formula; symmetry; case; theory; remark; energy of N2's fragments side by side in r2SCAN [eV]
V5S8 (pentavanadium octasulfide); P2/m; (101) slab; r2SCAN; on the first side of (101), next to S and V; 1.11